First-principles data

With DFT (r2SCAN), we obtain for Sc2InS in R-3m a field gradient Vzz (Sc) of 0.22 ×10²¹ V/m², a field gradient's asymmetry (Sc) of 0.00, a quadrupole coupling size (Sc) of 1.18 MHz, a highest NQR line (Sc) of 0.252 MHz, a field gradient Vzz (In) of -26.0 ×10²¹ V/m² and a field gradient's asymmetry (In) of 0.00.

With DFT (r2SCAN), we obtain for Re2FeNiBa4O12 in R-3m, No. 166 a bulk modulus of 151 GPa.

Calculations on NaLiPdSe2 (sodium lithium palladium selenide) in Cmc21, No. 36 with DFT (r2SCAN) yield a volume of 20 Å³/atom.

With hybrid DFT (HSE06), we obtain for 2H-SiGe (under 1 GPa pressure) a lowest optical phonon at the zone centre (negative if imaginary) of 75.63 cm⁻¹.

With DFT (r2SCAN), we obtain for Y3RhIr2Sn3 intermetallic in P-62m, No. 189 a mean Bader basin volume (Y) of 14.7 Å³, a mean Bader basin volume (Rh) of 21.4 Å³, a mean Bader basin volume (Ir) of 27.8 Å³ and a mean Bader basin volume (Sn) of 22.5 Å³.

With r2SCAN+rVV10, we obtain for C13H14N2O6 in P1, No. 1 an electrons per atom (filled shells, C 2p) of 2.6, a band centre from the valence band top (filled shells, C 2p) of -5.54 eV, an electrons per atom (filled shells, H 1s) of 0.6, a band centre from the valence band top (filled shells, H 1s) of -5.89 eV, an electrons per atom (filled shells, O 2p) of 4.5 and a band centre from the valence band top (filled shells, O 2p) of -4.38 eV.

Calculations on TaNb4Sb4 in I4/m with DFT (r2SCAN) yield an elastic constant (C16) of 7.5 GPa.

Calculations on CsCoNpS3 (cesium cobalt neptunium sulfide) in Cmcm, No. 63 with r2SCAN+rVV10 yield an electron mass (along c) of 0.66 m_e and an electron mass (along a) of 4.6 m_e.

With hybrid DFT (HSE06), we obtain for the Va_O–N_O center in ZnO (zinc oxide) (remark: the host may rearrange around N_O(+3)) a binding energy (positive if they attract) (Fermi level at the valence band's top) of -1.24 eV.

Calculations on conduction electrons in Sr2O2F2 in C2/m, No. 12 with r2SCAN + SOC yield a Seebeck coefficient at 900 K (doping 1e+18 per cm³) of -770 μV/K, a Seebeck coefficient at 900 K (doping 1e+19 per cm³) of -572 μV/K, a Seebeck coefficient at 900 K (doping 1e+20 per cm³) of -374 μV/K and a Seebeck coefficient at 900 K (doping 1e+21 per cm³) of -181 μV/K.

With r2SCAN+rVV10 with HSE06 band edges, we obtain for the point defect As_i in CuPt-ordered In2AsP (remark: further charges may be stable) a unpaired electrons (charge +3) of 0.00, a unpaired electrons (charge +1) of 0.00 and a unpaired electrons (charge 0) of 1.

With r2SCAN+rVV10, we obtain for AsSBr in P21/c a hole mass (at 19° from [101]) of 1.3 m_e, a hole mass (at 22° from the normal to the bc plane) of 3.6 m_e and a hole mass (along b) of 4.5 m_e.

Calculations on Cu substituting for Fe in Ba3Fe2InO9 in P-3m1 (1 in 4) with DFT (r2SCAN) (remark: doubtful) yield a spin polarisation near the Fermi level of -20.54 % and a net spin moment of the cell of 11.62 μB.

Calculations on L10 MnPt(110)/rhombohedral Sb2TeSe2(0001) with r2SCAN+rVV10 (remark: this method failed a lab check: work of separation) yield a work of separation of 1.22 J/m².

Calculations on SiSe2 in P3221, No. 154 with DFT (LDA) yield a lowest optical phonon at the zone centre (negative if imaginary) of 34.47 cm⁻¹, a mean electronic relative permittivity of 8.666, a long-wavelength refractive index (mean over directions) of 2.944 and a birefringence (extraordinary less ordinary index) of 0.337.

Calculations on LaPt2GaAl intermetallic in P4/nmm, No. 129 with DFT (r2SCAN) yield a field gradient Vzz (La) of 5.63 ×10²¹ V/m², a field gradient's asymmetry (La) of 0.00, a quadrupole coupling size (La) of 28.0 MHz, a highest NQR line (La) of 6.01 MHz, a field gradient Vzz (Ga) of -2.00 ×10²¹ V/m² and a field gradient's asymmetry (Ga) of 0.00.

With DFT-PBEsol, we obtain for MgYCuP2 (magnesium yttrium copper phosphide) in P3m1, No. 156 an elastic constant C44 of 49.28 GPa, a Poisson's ratio (Hill average) of 0.246, a longitudinal speed of sound in a polycrystal of 5.888 km/s, a transverse speed of sound in a polycrystal of 3.416 km/s and an elastic Debye temperature of 427.6 K.

With hybrid DFT (HSE06), we obtain for HgBiAs in P3m1 a computed band gap of 0.0 eV.

Calculations on Pt2ZrS3Se3 in P3m1, No. 156 with r2SCAN+D3(BJ) yield a density of 7.159 g/cm³, a mean distance to the nearest neighbour of 2.505 Å, a lattice constant a of 3.647 Å, a lattice constant c of 16.40 Å and a mean distance from the Zr site to its 6 nearest neighbours of 2.662 Å.

Calculations on RbTlPuCl6 (rubidium thallium plutonium chloride) in P-31c, No. 163 with r2SCAN+rVV10 yield an energy above hull of 48 meV/atom, a cohesive energy of 3.62 eV/atom, a density of 4.11 g/cm³ and a formation energy with spin-orbit coupling of -1.975 eV/atom.

Calculations on BaPt4Ga4 intermetallic in P42/nmc, No. 137 with DFT (r2SCAN) yield a nearest neighbours (Pt–Ga) of 2.53 Å and a nearest neighbours (Ba–Pt) of 3.25 Å.

Calculations on WReCo2B2 (tungsten rhenium cobalt boride) in Pmn21, No. 31 with DFT (r2SCAN) yield a volume of 10 Å³/atom.

With DFT (r2SCAN), we obtain for PbB4O7 in Pmn21 a computed least direct gap with spin-orbit coupling of 4.76 eV.

With DFT (r2SCAN), we obtain for Mg2Pt3Zn2 in C2/m an absorption of a small sphere in water (400 to 700 nm) of 22 μm²/μm³ and an absorption of a small sphere in water (700 to 1350 nm) of 4.1 μm²/μm³.